At the r2SCAN+U level, ZnMnSn2O6 [R3] (at 600 K) shows a median free path of the heat carriers of 21 nm, a median phonon group velocity (heat-carrying modes) of 3.1 km/s and a median relaxation time of heat-carrying phonons of 4.9 ps.
At the r2SCAN+rVV10 level, CaSn₃S₄ [Pm] shows a mean atoms-in-molecules (AIM) basin volume for Ca of 14.0 Å3, a mean atoms-in-molecules (AIM) basin volume for Sn of 22.2 Å3 and a mean atoms-in-molecules (AIM) basin volume for S of 27.9 Å3.
According to r2SCAN+rVV10, Sc₂Se₃ (001) [Fddd] with a ZrRh₃ (110) [Pm3̄m] overlayer (remark: this method failed a lab check: work of separation) has a work of separation W_sep of 2.43 J/m2.
At the DFT-HSE06 level, LiTa3Ir4Sb4 [I-42m] shows a calculated Eg (direct) of 1.82 eV, a calculated E_gap with SO coupling of 1.25 eV and a calculated spin-orbit-corrected direct band-gap energy of 1.71 eV.
At the r2SCAN with spin–orbit coupling level, electrons in Sr₂Zr₃O₈ [C2/m] shows a maximum power factor divided by relaxation time at room temperature of 6.2 ×10¹⁰ W/(m K² s), a maximum power factor divided by relaxation time at 600 K of 19 ×10¹⁰ W/(m K² s) and a maximum power factor divided by relaxation time at 900 K of 34 ×10¹⁰ W/(m K² s).
At the r2SCAN+U level, Cr4WF12 [I4/mmm] shows a TC of 44 K, a mean-field ordering temperature of 80 K, a Curie-Weiss temperature θCW of 40 K, an energy span of the magnon dispersion of 45 meV, a spin wave stiffness D of 16 meV Å² and an Aex of 0.46 pJ/m.
According to LDA (VWN), a (110)-oriented surface of HgTl [Pm3̄m] (8.0 Å film) (remark: doubtful: it includes the strain energy of another functional's geometry) has a surface energy γ of 0.4 J/m2.
At the BEEF-vdW level, HfTi2Cr2N5 [R-3m] (remark: not the ground state) shows a formation energy of -1.1 eV atom⁻¹.
At the DFT-r2SCAN level, Ta4GaC2As [P-6m2] shows a ρλ product along the least favorable axis of 47.8 ×10⁻¹⁶ Ω m².
At the r2SCAN with spin–orbit coupling level, electrons in Ga₂MoO₆ [P4₂/mnm] (remark: The undoped crystal's own electrons and holes change the coefficient by 10 μV/K or more up to 10¹⁸ per cm³ at 900 K, and the second set's often at heavier doping and lower temperature too. Those values hang on the gap, and on giving electrons and holes the same relaxation time. r2SCAN usually makes a gap too narrow. HSE06 gives these bands a gap of 2.00 eV) shows a maximum power factor divided by relaxation time at room temperature of 4.4 ×10¹⁰ W/(m K² s), a maximum power factor divided by relaxation time at 600 K of 12 ×10¹⁰ W/(m K² s) and a maximum power factor divided by relaxation time at 900 K of 21 ×10¹⁰ W/(m K² s).
According to DFT-r2SCAN, GdYS3 [Pnma] has an energy above hull (E_hull) of 5 meV per atom, an E_coh of 5.78 eV atom⁻¹ and a calculated density of 5.18 g/cm^3.
According to DFT-r2SCAN, Sr₂Zn₃AlSi₄ [P4̄m2] has a real permittivity ε′ at 633 nm of 10 and an optical dielectric constant (imaginary part, 633 nm) of 14.
At the DFT-r2SCAN level, YPd₈Au₂ [C2/m] shows a B0 of 158 GPa.
At the DFT-PBEsol level, a (100) film of FePtNi (about 8 Å thick (on the ordered crystal's own axes), with Pd for the outermost Fe) shows a work function Φ of 5.3 eV.
At the DFT (LDA) level, gray As (+1.5% uniaxial strain along [11-20]) shows a strain energy per atom of 1.675 meV per atom and a tension-positive uniaxial stress of 1.755 GPa.
At the DFT-r2SCAN level, Li3NbO4 [P2/c] shows a B0 of 100 GPa.